Computed values

SnCd₃S₄ (No. 121), keeping the Cd₃SnSe₄ lattice | DFT (r2SCAN) | static dielectric constant 13.9